First-principles data

Crystal; Symmetry; Functional; Result
CaAlSiH; P3m1; DFT-r2SCAN; "√⟨u²⟩ per Cartesian component for Ca at 0 K 0.056 Å; √⟨u²⟩ per Cartesian component for Al at 0 K 0.053 Å; √⟨u²⟩ per Cartesian component for Si at 0 K 0.054 Å; √⟨u²⟩ per Cartesian component for H at 0 K 0.140 Å"
tetragonal Zr2Pt2AlBi; No. 122; DFT-r2SCAN; "√⟨u²⟩ per Cartesian component for Zr at 0 K 0.034 Å; √⟨u²⟩ per Cartesian component for Pt at 0 K 0.029 Å; √⟨u²⟩ per Cartesian component for Al at 0 K 0.050 Å; √⟨u²⟩ per Cartesian component for Bi at 0 K 0.029 Å"
beta-RbSiH3; -; DFT-r2SCAN; "√⟨u²⟩ per Cartesian component for Rb at 0 K 0.059 Å; √⟨u²⟩ per Cartesian component for Si at 0 K 0.073 Å; √⟨u²⟩ per Cartesian component for H at 0 K 0.166 Å"
tetragonal MnF4; No. 88; r2SCAN+U; "√⟨u²⟩ per Cartesian component for Mn at 0 K 0.040 Å; √⟨u²⟩ per Cartesian component for F at 0 K 0.064 Å"